We ran GFN1-xTB (tight binding) on fluorite-type cobalt disilicide (+2.25% shear, axes [110] and [001]) and found that its frequency of the lowest Γ-point optical mode (negative values denote imaginary frequencies) is 303.2 cm⁻¹.
When tetragonal MgHg4STe4 (I-4m2) ((001)-plane biaxial strain: -0.75%) is calculated with MACE-MPA-0 (machine-learned potential), the frequency of the lowest Γ-point optical mode (negative values denote imaginary frequencies) is 20.94 cm⁻¹.
We ran HSE06 on Mg2Ir3Sb (P-3m1) and found that its frequency of the lowest Γ-point optical mode (negative values denote imaginary frequencies) is 112.7 cm⁻¹.
When tetragonal zinc selenate (ZnSeO4) (I41/a) is calculated with LDA, the frequency of the lowest Γ-point optical mode (negative values denote imaginary frequencies) is 68.80 cm⁻¹.
When MoPt3Al2 (P4/mmm) (on the lattice of MoRh3Al2) is calculated with PBEsol, the frequency of the lowest Γ-point optical mode (negative values denote imaginary frequencies) is 74.83 cm⁻¹.
We ran HSE06 on cubic Ru2Si (Fm-3m) and found that its frequency of the lowest Γ-point optical mode (negative values denote imaginary frequencies) is 185.1 cm⁻¹.
When chalcopyrite AGS ((110)-plane biaxial strain: -1.5%) is calculated with PBEsol, the frequency of the lowest Γ-point optical mode (negative values denote imaginary frequencies) is 29.19 cm⁻¹.
When Ca2AlSbO6 (Fm-3m) is calculated with MACE-MPA-0 (machine-learned potential), the frequency of the lowest Γ-point optical mode (negative values denote imaginary frequencies) is -204.7 cm⁻¹.